With r2SCAN+rVV10 with HSE06 band edges, we obtain for the monoclinic YNbO<sub>4</sub>(010)/wurtzite-derived Zn<sub>2</sub>PN<sub>3</sub>(100) heterojunction a valence offset (film less substrate) of -1.47 eV and a conduction offset (film less substrate) of -0.50 eV. With r2SCAN+rVV10, we obtain for orthorhombic CdHg<sub>2</sub>S<sub>3</sub> (space group Cmc2<sub>1</sub>, No. 36) a bulk modulus of 62 GPa. With AM05, we obtain for cochromite (Cr<sub>2</sub>CoO<sub>4</sub>) a spin moment of Co of 2.15 μB and a spin moment of Cr of 2.23 μB. Calculations on tetragonal ZnSr<sub>2</sub>Te<sub>2</sub>F<sub>2</sub> (space group P-4m2, No. 115) with r2SCAN shifted to the HSE06 gap yield a refractive index at long wavelengths of 2.31, an electronic permittivity of 5.33, a refractive index at 589 nm of 2.46, a birefringence at long wavelengths of 0.096, a birefringence at 589 nm of 0.143 and an onset of direct absorption at 1 per μm of 2.85 eV.